{"compound": "Ba₂Rh₂Ir₃B₄", "space_group": "Fmmm", "method": "r2SCAN", "energy above hull [meV/atom]": 0.0, "cohesive energy [eV/atom]": 6.12, "states at Fermi level [per eV per atom]": 0.33, "unenhanced Sommerfeld coefficient [mJ/(mol K²)]": 8.5, "density [g/cm³]": 11.03, "formation energy with spin-orbit coupling [eV/atom]": -0.553}
{"compound": "Sc₄RuIn", "space_group": "C2/c", "method": "r2SCAN", "energy above hull [meV/atom]": 80, "cohesive energy [eV/atom]": 4.55, "states at Fermi level [per eV per atom]": 0.97, "unenhanced Sommerfeld coefficient [mJ/(mol K²)]": 13.68, "density [g/cm³]": 4.78}
{"compound": "Hf₂PtP₂", "space_group": "P6₃/mmc", "method": "r2SCAN", "energy above hull [meV/atom]": 128, "cohesive energy [eV/atom]": 6.22, "states at Fermi level [per eV per atom]": 0.20, "unenhanced Sommerfeld coefficient [mJ/(mol K²)]": 2.35, "density [g/cm³]": 11.84, "formation energy with spin-orbit coupling [eV/atom]": -1.178}
{"compound": "Y₄MgPd", "space_group": "F4̄3m", "method": "r2SCAN", "energy above hull [meV/atom]": 0.0, "cohesive energy [eV/atom]": 4.08, "states at Fermi level [per eV per atom]": 1.03, "unenhanced Sommerfeld coefficient [mJ/(mol K²)]": 14.52, "density [g/cm³]": 4.82}